Computed values

1. InAl2As3 (space group Cc), n-type carriers: r2SCAN+SOC highest power factor over relaxation time (300 K) 14 ×10¹⁰ W/(m K² s), highest power factor over relaxation time (600 K) 45 ×10¹⁰ W/(m K² s), highest power factor over relaxation time (900 K) 85 ×10¹⁰ W/(m K² s)
2. Y4Ni3Pd (space group Pmm2): r²SCAN mean Bader basin volume (Y) 16.7 Å³, mean Bader basin volume (Ni) 23.6 Å³, mean Bader basin volume (Pd) 27.5 Å³
3. K2Li2HfS4 (space group C2/m), [010]–[001] shear strain: +2.25%: DD-RSH-CAM theoretical smallest direct gap 3.217 eV
4. Sc10Ge3Bi3 (space group P-62m): r²SCAN electrons per atom (filled shells, Bi 6s) 1.6, band centre from the Fermi level (filled shells, Bi 6s) -11.97 eV, electrons per atom (filled shells, Bi 6p) 3.9, band centre from the Fermi level (filled shells, Bi 6p) -3.49 eV
5. Mg2V3S5 (space group C2/m): r²SCAN largest atomic moment 2.32 μB, magnetisation 0.00 T, lead of parallel spins over the best other order -183 meV per magnetic atom
6. Zr3Bi2As (space group Cmcm): GGA-PBEsol elastic Debye temperature 309.4 K
7. Pd6Ge2Si (space group P-62m): r²SCAN states at the Fermi level 0.21 per eV per atom
8. Ti2Co3Al (space group P4/mmm), -2.25% biaxial strain in the (001) plane, other dimensions held: GGA-PBEsol net moment 0.23 μB per atom